DFT results

When Li$_2$TlInTe$_4$ (space group I-4) is calculated with r2SCAN+rVV10 shifted to the HSE06 gap, the static refractive index n(0) is 2.76, the ε$_∞$ is 7.60, the refractive index n (λ = 589 nm) is 3.59, the birefringence Δn at long wavelengths is 0.002, the Δn(589 nm) is 0.060 and the photon energy hν at the 1 per micron onset of direct absorption is 1.77 eV.

When CsHgScF$_6$ (space group P312) is calculated with r2SCAN shifted to the HSE06 gap, the static refractive index n(0) is 1.47, the ε$_∞$ is 2.16, the refractive index n (λ = 589 nm) is 1.48, the birefringence Δn at long wavelengths is 0.028, the Δn(589 nm) is 0.030 and the Abbe no. is 58.

We ran r2SCAN+rVV10 shifted to the HSE06 gap on GaUBr$_6$ (space group C2/m) and found that its static refractive index n(0) is 2.34, its ε$_∞$ is 5.49, its refractive index n (λ = 589 nm) is 1.90, its birefringence Δn at long wavelengths is 0.490, its Δn(589 nm) is 1.062 and its photon energy hν at the 1 per micron onset of direct absorption is 1.56 eV.

When C$_9$H$_{14}$F$_6$N$_3$P (space group P-1) is calculated with r2SCAN+rVV10 shifted to the HSE06 gap, the static refractive index n(0) is 1.57, the ε$_∞$ is 2.46, the refractive index n (λ = 589 nm) is 1.59, the birefringence Δn at long wavelengths is 0.069, the Δn(589 nm) is 0.075 and the Abbe no. is 50.

When Nd3DyS6 (space group R-3) is calculated with r2SCAN+rVV10 shifted to the HSE06 gap, the static refractive index n(0) is 2.34, the ε$_∞$ is 5.48, the refractive index n (λ = 589 nm) is 2.47, the birefringence Δn at long wavelengths is 0.035, the Δn(589 nm) is 0.036 and the Abbe no. is 14.

We ran r2SCAN shifted to the HSE06 gap on Li$_5$NI$_2$ (space group Immm) and found that its static refractive index n(0) is 1.95, its ε$_∞$ is 3.81, its refractive index n (λ = 589 nm) is 2.03, its birefringence Δn at long wavelengths is 0.026, its Δn(589 nm) is 0.032 and its Abbe no. is 17.

When KNaYF$_5$ (space group C2/c) is calculated with r2SCAN shifted to the HSE06 gap, the static refractive index n(0) is 1.36, the ε$_∞$ is 1.85, the refractive index n (λ = 589 nm) is 1.37, the birefringence Δn at long wavelengths is 0.018, the Δn(589 nm) is 0.019 and the Abbe no. is 92.

When AgBi$_2$ScS$_5$ (space group Cmc2$_1$) is calculated with r2SCAN shifted to the HSE06 gap, the static refractive index n(0) is 3.07, the ε$_∞$ is 9.41, the refractive index n (λ = 589 nm) is 3.66, the birefringence Δn at long wavelengths is 0.339, the Δn(589 nm) is 0.547 and the photon energy hν at the 1 per micron onset of direct absorption is 2.11 eV.